formula	space group	case	method	remark	result
beta-KBiS2	-	S_i	r2SCAN+rVV10 with HSE06 band edges	further charges may be stable	zero phonon line (electron capture at charge +2) 1.34 eV; relaxation energy (electron capture at charge +2) 1.52 eV
Y3ScO6	No. 148	O_i	r2SCAN with HSE06 band edges	-	zero phonon line (electron capture at charge 0) 3.36 eV; relaxation energy (electron capture at charge 0) 3.42 eV